compound  space group  case  method  remark  result
CdGeSe  P3m1  -  DFT (LDA)  -  density of states within about 0.2 eV of the Fermi level 0.336 states/eV per atom; mean Fermi velocity 7.433 10⁵ m/s; shear modulus (Hill average) 26.08 GPa; Young's modulus (Hill average) 68.37 GPa; elastic constant C11 96.04 GPa; elastic constant C12 27.63 GPa
MnCo4In  F-43m  -  r²SCAN + spin-orbit coupling  -  orbital moments (spins along a, Mn) 0.014 μB; orbital moments (spins along a, Co) 0.081 μB
BiPtTe  Pmn21  -  r²SCAN+rVV10  -  electrons per atom (filled shells, Te 5s) 1.9; band centre from the Fermi level (filled shells, Te 5s) -12.11 eV; electrons per atom (filled shells, Te 5p) 4.2; band centre from the Fermi level (filled shells, Te 5p) -3.95 eV
Cd2Hg2SeS2Te  Pm  -1% uniaxial strain along [010]  DFT-r2SCAN  doubtful: differences from other cells or methods may come from unequal k-meshes, smearings or other settings  lowest optical phonon at the zone centre (negative if imaginary) 13.11 cm⁻¹
V₃Sb (100) (Pm3̄n)/hafnium nitride (100) (Fm3̄m) interface  -  -  r²SCAN+rVV10  -  work of separation 3.00 J/m²; shortest distance across 2.03 Å; contact potential 1.33 eV
CoNi₃  P4/mmm  -  DFT-r2SCAN  metallic, and in good metals electrons carry most of the heat  bulk over shear modulus 2.17; longitudinal sound speed 6.22 km/s; transverse sound speed 3.32 km/s; mean sound speed 3.71 km/s; Debye temperature 504 K; minimum lattice thermal conductivity 1.5 W/(m K)
Tl2RaO2  R-3m  -  r²SCAN+rVV10  -  electron density of states mass 0.23 m_e; effective density of conduction states at 300 K 2.8e+18 per cm³; distance to the next conduction band 2.94 eV; hole mass 0.67 m_e; hole density of states mass 2.8 m_e; effective density of valence states at 300 K 1.2e+20 per cm³
Ti5Nb  Cmmm  -  PET-OMat-S (machine-learned potential)  without LO-TO splitting  highest zone-center phonon frequency 228 cm-1